{"compound": "PdAuSn8", "space_group": "C222", "method": "LAK", "conventional cell volume (Z = 2) [Å³]": 542.7, "volume per atom [Å³]": 27.13}
{"compound": "V7Pt", "space_group": "I4/mmm", "method": "MS1", "unit cell volume (16 atoms) [Å³]": 212.8, "volume per atom [Å³]": 13.30}
{"compound": "Ge2Sb2Se5", "space_group": "P-3m1", "method": "r²SCAN+rVV10", "unit cell volume [Å³]": 223.8, "number of atoms in the cell": 9}
{"compound": "ordered B2CSe0.75S0.25", "space_group": "C2", "method": "r²SCAN", "unit cell volume [Å³]": 307.3, "number of atoms in the cell": 32}